PdIr2Mg8 in Immm / r²SCAN / volume-specific absorption cross-section σ_abs/V of a small sphere in H₂O (400–700 nm) 20 μm²/μm³ / volume-specific absorption cross-section σ_abs/V of a small sphere in H₂O (700–1350 nm) 4.8 μm²/μm³
Au3PdBa2 in Pmm2 / r²SCAN / volume-specific absorption cross-section σ_abs/V of a small sphere in H₂O (400–700 nm) 18 μm²/μm³ / volume-specific absorption cross-section σ_abs/V of a small sphere in H₂O (700–1350 nm) 8.3 μm²/μm³
GaPt3Rh in Cmcm / r²SCAN / volume-specific absorption cross-section σ_abs/V of a small sphere in H₂O (400–700 nm) 12 μm²/μm³ / volume-specific absorption cross-section σ_abs/V of a small sphere in H₂O (700–1350 nm) 3.1 μm²/μm³
RuMg2Sc in Immm / r²SCAN / volume-specific absorption cross-section σ_abs/V of a small sphere in H₂O (400–700 nm) 12 μm²/μm³ / volume-specific absorption cross-section σ_abs/V of a small sphere in H₂O (700–1350 nm) 3.6 μm²/μm³
Mo5V4Ti in P4/mmm / r²SCAN / volume-specific absorption cross-section σ_abs/V of a small sphere in H₂O (400–700 nm) 10 μm²/μm³ / volume-specific absorption cross-section σ_abs/V of a small sphere in H₂O (700–1350 nm) 4.1 μm²/μm³
PdPtZn2 in P4/mmm / r²SCAN / volume-specific absorption cross-section σ_abs/V of a small sphere in H₂O (400–700 nm) 23 μm²/μm³ / volume-specific absorption cross-section σ_abs/V of a small sphere in H₂O (700–1350 nm) 5.5 μm²/μm³
Cu3Bi in P-3m1 / r²SCAN+rVV10 / volume-specific absorption cross-section σ_abs/V of a small sphere in H₂O (400–700 nm) 23 μm²/μm³ / volume-specific absorption cross-section σ_abs/V of a small sphere in H₂O (700–1350 nm) 3.6 μm²/μm³
GaRu4Ti3 in Pmmm / r²SCAN / volume-specific absorption cross-section σ_abs/V of a small sphere in H₂O (400–700 nm) 6.6 μm²/μm³ / volume-specific absorption cross-section σ_abs/V of a small sphere in H₂O (700–1350 nm) 2.7 μm²/μm³
NiAs in P-6m2 / r²SCAN / volume-specific absorption cross-section σ_abs/V of a small sphere in H₂O (400–700 nm) 24 μm²/μm³ / volume-specific absorption cross-section σ_abs/V of a small sphere in H₂O (700–1350 nm) 4.3 μm²/μm³
RhTiHf in I4mm / r²SCAN / volume-specific absorption cross-section σ_abs/V of a small sphere in H₂O (400–700 nm) 13 μm²/μm³ / volume-specific absorption cross-section σ_abs/V of a small sphere in H₂O (700–1350 nm) 4.5 μm²/μm³
BaAg4Zn2 in I4/mmm / r²SCAN / volume-specific absorption cross-section σ_abs/V of a small sphere in H₂O (400–700 nm) 20 μm²/μm³ / volume-specific absorption cross-section σ_abs/V of a small sphere in H₂O (700–1350 nm) 4.9 μm²/μm³
In3NiSr3Ge2 in P-62m / r²SCAN / volume-specific absorption cross-section σ_abs/V of a small sphere in H₂O (400–700 nm) 16 μm²/μm³ / volume-specific absorption cross-section σ_abs/V of a small sphere in H₂O (700–1350 nm) 4.4 μm²/μm³
TiZrSe in P4/nmm / r²SCAN / volume-specific absorption cross-section σ_abs/V of a small sphere in H₂O (400–700 nm) 15 μm²/μm³ / volume-specific absorption cross-section σ_abs/V of a small sphere in H₂O (700–1350 nm) 5.0 μm²/μm³
PtNi3Ca2P4 in P-4m2 / r²SCAN / volume-specific absorption cross-section σ_abs/V of a small sphere in H₂O (400–700 nm) 24 μm²/μm³ / volume-specific absorption cross-section σ_abs/V of a small sphere in H₂O (700–1350 nm) 6.0 μm²/μm³
BaCaNi4Si2 in P-6m2 / r²SCAN / volume-specific absorption cross-section σ_abs/V of a small sphere in H₂O (400–700 nm) 26 μm²/μm³ / volume-specific absorption cross-section σ_abs/V of a small sphere in H₂O (700–1350 nm) 6.1 μm²/μm³
TmRhAl in Pnma / r²SCAN / volume-specific absorption cross-section σ_abs/V of a small sphere in H₂O (400–700 nm) 15 μm²/μm³ / volume-specific absorption cross-section σ_abs/V of a small sphere in H₂O (700–1350 nm) 4.6 μm²/μm³